Computed values

orthorhombic CsSnBr3 by r2SCAN+rVV10 -> volume 37.7 Å³/atom